GGA-PBEsol run on BaHfS3 (Cmmm, #65) finished: lowest optical phonon at the zone centre (negative if imaginary) = 42.99 cm⁻¹
PET-OMat-S (machine-learned potential) run on MgZn5Te6 (P3m1, #156) finished: lowest optical phonon at the zone centre (negative if imaginary) = 22.54 cm⁻¹, mean lattice thermal conductivity at 300 K = 9.036 W/(m K), lattice thermal conductivity across the c axis at 300 K = 9.215 W/(m K), lattice thermal conductivity along the c axis at 300 K = 8.678 W/(m K), mean lattice thermal conductivity at 300 K with a single isotope of each element = 9.286 W/(m K)
GGA-PBEsol run on V (P6/mmm) finished: lowest optical phonon at the zone centre (negative if imaginary) = -210.4 cm⁻¹
MACE-MPA-0 (machine-learned potential) run on SrMg2Li6 (Immm) finished: lowest optical phonon at the zone centre (negative if imaginary) = -131.2 cm⁻¹
MACE-MPA-0 (machine-learned potential) run on Ag2CaSiTe4 (I-42m, #121) finished: lowest optical phonon at the zone centre (negative if imaginary) = 32.60 cm⁻¹
GGA-PBEsol run on LiCo2GaSe4 (I-42m, #121) finished: lowest optical phonon at the zone centre (negative if imaginary) = 78.87 cm⁻¹
DFT-LDA run on S (Cmme) finished: lowest optical phonon at the zone centre (negative if imaginary) = 79.42 cm⁻¹
PET-OMat-S (machine-learned potential) run on SrAu2Sn2 (P2_1/m, #11) finished: lowest optical phonon at the zone centre (negative if imaginary) = 25.24 cm⁻¹
GGA-PBEsol run on V3Nb (P4/mmm) finished: lowest optical phonon at the zone centre (negative if imaginary) = 156.1 cm⁻¹
PET-OMAD-S (machine-learned potential) run on GeNb3C3Sn (R3m, #160) finished: lowest optical phonon at the zone centre (negative if imaginary) = 42.32 cm⁻¹
HSE run on Sc6GaN7 (Immm, #71) finished: lowest optical phonon at the zone centre (negative if imaginary) = 56.32 cm⁻¹
r²SCAN run on Hf5Ta (P-62m, #189) finished: lowest optical phonon at the zone centre (negative if imaginary) = 69.76 cm⁻¹
DFT-LDA run on ZnTe (P6_422, #181), +2.25% [0001] uniaxial strain, lateral dimensions fixed finished: lowest optical phonon at the zone centre (negative if imaginary) = 37.18 cm⁻¹
PET-MAD-S 1.6 (machine-learned potential) run on Ta3TiW4 (Cmmm, #65) finished: lowest optical phonon at the zone centre (negative if imaginary) = 110.1 cm⁻¹
HSE run on PtAu5 (Cmmm, #65), (100)-plane biaxial strain: -3.6%, cell clamped out of plane finished: lowest optical phonon at the zone centre (negative if imaginary) = 82.04 cm⁻¹
PET-OMat-S (machine-learned potential) run on YScGa2N4 (P4/mmm, #123), lattice parameters set to YScIn2N4 values finished: lowest optical phonon at the zone centre (negative if imaginary) = -231.4 cm⁻¹